Calculated properties

Q: What does HSE06 + spin-orbit coupling give for Sn₄CaTe₅ (I4/mmm, no. 139)?
A: The undoped Seebeck coefficient (300 K) is 155 μV/K, the undoped Seebeck coefficient (600 K) is 120 μV/K and the undoped Seebeck coefficient (900 K) is 100 μV/K.

Q: What does r2SCAN + spin-orbit coupling give for CaAg6F8 (R-3) (remark: The undoped crystal's own electrons and holes change the coefficient by 10 μV/K or more up to 10¹⁸ per cm³ at 600 K and up to 10¹⁹ at 900 K, and the second set's often at heavier doping and lower temperature too. Those values, of which some even have their sign reversed, hang on the gap, and on giving electrons and holes the same relaxation time. r2SCAN usually makes a gap too narrow. HSE06 gives these bands a gap of 2.36 eV; The holes are so heavy that they may hop rather than move in bands, which the calculation assumes)?
A: The undoped Seebeck coefficient (600 K) is -851 μV/K and the undoped Seebeck coefficient (900 K) is -576 μV/K.

Task: estimate the r2SCAN + spin-orbit coupling result for LiP (P21/c) (remark: The undoped crystal's own electrons and holes change the coefficient by 10 μV/K or more up to 10¹⁸ per cm³ at 900 K, and the second set's often at heavier doping and lower temperature too. Those values hang on the gap, and on giving electrons and holes the same relaxation time. r2SCAN usually makes a gap too narrow. HSE06 gives these bands a gap of 1.49 eV).
Answer: undoped Seebeck coefficient (600 K) 48 μV/K

Task: estimate the r2SCAN + spin-orbit coupling result for K2NaGaP2 (Ibam).
Answer: undoped Seebeck coefficient (900 K) -631 μV/K

Q: What does r2SCAN + spin-orbit coupling give for CdHg₂Te₂Se (Cmc2₁, no. 36) (remark: The undoped crystal's own electrons and holes change the coefficient by 10 μV/K or more up to 10¹⁹ per cm³ at 300 K, up to 10²⁰ at 600 K and up to 10²⁰ at 900 K, and the second set's often at heavier doping and lower temperature too. Those values, of which some even have their sign reversed, hang on the gap, and on giving electrons and holes the same relaxation time. r2SCAN can close a real gap. HSE06 gives these bands a gap of 0.25 eV)?
A: The undoped Seebeck coefficient (c, 300 K) is -92 μV/K, the undoped Seebeck coefficient (c, 600 K) is -87 μV/K and the undoped Seebeck coefficient (c, 900 K) is -84 μV/K.

Q: What does r2SCAN + spin-orbit coupling give for Ag4HfTe4 (I-42m)?
A: The undoped Seebeck coefficient (a, 900 K) is 125 μV/K and the undoped Seebeck coefficient (c, 900 K) is -247 μV/K.

Q: What does r2SCAN + spin-orbit coupling give for Re₄Si₇ (Cm, no. 8) (remark: The undoped crystal's own electrons and holes change the coefficient by 10 μV/K or more up to 10¹⁹ per cm³ at 300 K, up to 10²⁰ at 600 K and up to 10²⁰ at 900 K, and the second set's often at heavier doping and lower temperature too. Those values, of which some even have their sign reversed, hang on the overlap, and on giving electrons and holes the same relaxation time. HSE06 gives these bands a gap of 0.25 eV)?
A: The undoped Seebeck coefficient (best conducting, 300 K) is 83 μV/K, the undoped Seebeck coefficient (best conducting, 600 K) is 72 μV/K, the undoped Seebeck coefficient (best conducting, 900 K) is 87 μV/K, the undoped Seebeck coefficient (second, 300 K) is 92 μV/K, the undoped Seebeck coefficient (second, 600 K) is 93 μV/K and the undoped Seebeck coefficient (second, 900 K) is 57 μV/K.

Q: What does r2SCAN + spin-orbit coupling give for PtSeO3 (P21/m)?
A: The undoped Seebeck coefficient (best conducting, 900 K) is -818 μV/K, the undoped Seebeck coefficient (second, 900 K) is 468 μV/K and the undoped Seebeck coefficient (third, 900 K) is -447 μV/K.

Q: What does r2SCAN + spin-orbit coupling give for CaAg2Te2 (P-3m1)?
A: The undoped Seebeck coefficient (900 K) is -390 μV/K.

Task: estimate the HSE06 + spin-orbit coupling result for Sr₂Sb₂O₂Se₃ (C2/m, no. 12).
Answer: undoped Seebeck coefficient (best conducting, 600 K) -551 μV/K, undoped Seebeck coefficient (best conducting, 900 K) -316 μV/K, undoped Seebeck coefficient (second, 600 K) 450 μV/K, undoped Seebeck coefficient (second, 900 K) 310 μV/K, undoped Seebeck coefficient (third, 600 K) 772 μV/K and undoped Seebeck coefficient (third, 900 K) 555 μV/K

Task: estimate the r2SCAN + spin-orbit coupling result for Ag₂TeSe (Cm, no. 8) (remark: The undoped crystal's own electrons and holes change the coefficient by 10 μV/K or more up to 10²¹ per cm³ at 300 K, up to 10²¹ at 600 K and up to 10²¹ at 900 K, and the second set's often at heavier doping and lower temperature too. Those values, of which some even have their sign reversed, hang on the overlap, and on giving electrons and holes the same relaxation time. r2SCAN can close a real gap. HSE06 gives these bands no gap).
Answer: undoped Seebeck coefficient (best conducting, 300 K) -26 μV/K, undoped Seebeck coefficient (best conducting, 600 K) -51 μV/K, undoped Seebeck coefficient (best conducting, 900 K) -72 μV/K, undoped Seebeck coefficient (second, 300 K) 12 μV/K, undoped Seebeck coefficient (second, 600 K) 24 μV/K and undoped Seebeck coefficient (second, 900 K) 37 μV/K

Task: estimate the r2SCAN + spin-orbit coupling result for Ca3GeO (Pnma) (remark: The undoped crystal's own electrons and holes change the coefficient by 10 μV/K or more up to 10¹⁸ per cm³ at 600 K and up to 10¹⁹ at 900 K, and the second set's often at heavier doping and lower temperature too. Those values hang on the gap, and on giving electrons and holes the same relaxation time. r2SCAN usually makes a gap too narrow. HSE06 gives these bands a gap of 0.65 eV).
Answer: undoped Seebeck coefficient (a, 900 K) 24 μV/K

Task: estimate the r2SCAN + spin-orbit coupling result for CoPSe (P21/c) (remark: The undoped crystal's own electrons and holes change the coefficient by 10 μV/K or more up to 10¹⁹ per cm³ at 600 K and up to 10²⁰ at 900 K, and the second set's often at heavier doping and lower temperature too. Those values hang on the gap, and on giving electrons and holes the same relaxation time. r2SCAN usually makes a gap too narrow. HSE06 gives these bands a gap of 0.92 eV).
Answer: undoped Seebeck coefficient (300 K) 269 μV/K, undoped Seebeck coefficient (600 K) 140 μV/K and undoped Seebeck coefficient (900 K) 94 μV/K

Task: estimate the r2SCAN + spin-orbit coupling result for SrTeSe₂ (Pm, no. 6) (remark: The undoped crystal's own electrons and holes change the coefficient by 10 μV/K or more up to 10¹⁸ per cm³ at 600 K and up to 10¹⁹ at 900 K, and the second set's often at heavier doping and lower temperature too. Those values, of which some even have their sign reversed, hang on the gap, and on giving electrons and holes the same relaxation time. r2SCAN usually makes a gap too narrow. HSE06 gives these bands a gap of 0.78 eV).
Answer: undoped Seebeck coefficient (300 K) -247 μV/K, undoped Seebeck coefficient (600 K) -163 μV/K and undoped Seebeck coefficient (900 K) -158 μV/K

Task: estimate the r2SCAN + spin-orbit coupling result for Bi₂SmLi₃ (P-3m1, no. 164) (remark: The undoped crystal's own electrons and holes change the coefficient by 10 μV/K or more up to 10²⁰ per cm³ at 300 K, up to 10²⁰ at 600 K and up to 10²⁰ at 900 K, and the second set's often at heavier doping and lower temperature too. Those values, of which some even have their sign reversed, hang on the overlap, and on giving electrons and holes the same relaxation time. r2SCAN can close a real gap. In the DFT code and without spin-orbit coupling, HSE06 gives these bands no gap).
Answer: undoped Seebeck coefficient (300 K) -14 μV/K, undoped Seebeck coefficient (600 K) -22 μV/K and undoped Seebeck coefficient (900 K) -23 μV/K

Task: estimate the HSE06 + spin-orbit coupling result for BaSi₂P₂ (P4₂mc, no. 105).
Answer: undoped Seebeck coefficient (a, 900 K) -42 μV/K and undoped Seebeck coefficient (c, 900 K) 446 μV/K